{"compound": "CsTlO2", "space_group": "P6_3/mmc, No. 194", "method": "r²SCAN+rVV10", "unit cell volume [Å³]": 143.5, "number of formula units Z": 2, "volume per atom [Å³]": 17.94}